1. Cl₃Cs₂Li (Cmcm): r²SCAN+rVV10 valence-band separation E_v1 − E_v2 0.00 eV
2. Ag2BeGeSe4 (I-4), Ge on Be's site: r²SCAN with HSE06 band edges (remark: further charges may be stable) emission FWHM at 300 K for hole capture in charge state +1 0.34 eV